DFT results

1. Hf₂Y₂O₅Se₂ [I4/mmm, tetragonal], substitutional zirconium on the yttrium site: r²SCAN with HSE06 band edges ZPL energy for hole capture by the 0 charge state 2.19 eV, reorganisation energy λ for hole capture by a centre of charge 0 0.73 eV, mean phonon energy ħω for hole capture at q = 0 31 meV, lower limit of the Huang-Rhys parameter for hole capture at q = 0 23.6, PL band maximum ħω_max for radiative capture of a VBM hole in charge state 0 1.45 eV
2. Zr₅Ge₂Te₂ [Cmce, orthorhombic]: r²SCAN mean interband ε″ (800–2500 nm) 40